Simulation summary

At the PET-MAD-S 1.6 (machine-learned potential) level, Ag4CuAu3Sb4 (I-42m) shows a cell volume V of 503.2 Å³ and a number of formula units Z of 2.